{"compound": "triclinic C₇H₈O₉PbS", "space_group": "#2", "method": "r2SCAN+rVV10", "C24 [GPa]": -0.9, "C25 [GPa]": -2.4, "C26 [GPa]": -33.3, "C34 [GPa]": -1.2, "C35 [GPa]": -4.4, "C36 [GPa]": -0.4}
{"compound": "trigonal ZnS (zinc sulphide)", "space_group": "#156", "method": "r²SCAN", "C11 [GPa]": 130, "C12 [GPa]": 59.6, "C13 [GPa]": 45.4, "C33 [GPa]": 147, "C44 [GPa]": 30.7, "C14 [GPa]": 4.4}
{"compound": "ZrGa2", "space_group": "Imma", "method": "r²SCAN", "C44 [GPa]": 89.8, "C55 [GPa]": 55.9, "C66 [GPa]": 96.1}
{"compound": "orthorhombic Pt₂RhAl", "space_group": "#69", "method": "r²SCAN", "C44 [GPa]": 75.8, "C55 [GPa]": 97.8, "C66 [GPa]": 98.4}
{"compound": "tetragonal YCu₂O₄", "space_group": "#88", "method": "r²SCAN", "C11 [GPa]": 256, "C12 [GPa]": 109, "C13 [GPa]": 119, "C33 [GPa]": 403, "C44 [GPa]": 70.2, "C66 [GPa]": 55.7}
{"compound": "TbBr", "space_group": "R-3m", "method": "r2SCAN+rVV10", "C11 [GPa]": 77.6, "C12 [GPa]": 23.2, "C13 [GPa]": 9.9, "C33 [GPa]": 39.7, "C44 [GPa]": 9.8, "C14 [GPa]": 4.7}
{"compound": "rhombohedral Mn₂Bi₃", "space_group": "#167", "method": "r²SCAN", "C11 [GPa]": 64.7, "C12 [GPa]": 34.5, "C13 [GPa]": 43.4, "C33 [GPa]": 70.5, "C44 [GPa]": 17.8}
{"compound": "BaFeN2", "space_group": "Cmce", "method": "r²SCAN", "C44 [GPa]": 23.5, "C55 [GPa]": 11.0, "C66 [GPa]": 10.6}
{"compound": "Ta2FeNiSn2", "space_group": "I-42d", "method": "r²SCAN", "C11 [GPa]": 318, "C12 [GPa]": 100, "C13 [GPa]": 101, "C33 [GPa]": 321, "C44 [GPa]": 82.1, "C66 [GPa]": 80.1}
{"compound": "rhombohedral Sr₆YAl(BO₃)₆", "space_group": "#148", "method": "r²SCAN", "C15 [GPa]": 7.0}
{"compound": "monoclinic Sr₂Ca₃P₄", "space_group": "#14", "method": "r²SCAN", "C46 [GPa]": 9.5}
{"compound": "rhombohedral La₃Co₇Zn₂", "space_group": "#166", "method": "r²SCAN", "C11 [GPa]": 155, "C12 [GPa]": 89.4, "C13 [GPa]": 44.2, "C33 [GPa]": 151, "C44 [GPa]": 9.7, "C14 [GPa]": -2.4}